Simulation summary

orthorhombic CsCuF4 (space group Cmc21, orthorhombic) | r2SCAN+rVV10 | unit-cell volume (Z = 4): 459.6 Å³
monoclinic Co5Ge2 (space group C2/m, monoclinic) | DFT-r2SCAN | unit cell volume (Z = 2): 161.4 Å³ | volume per atom: 11.53 Å³
monoclinic Ta2Nb2C3 (space group Cm, monoclinic) | DFT-r2SCAN | volume of the unit cell (14 atoms): 173.5 Å³
orthorhombic PbO2 (space group Pnma, orthorhombic) | DFT-r2SCAN | conventional cell volume: 160.9 Å³ | number of formula units Z: 4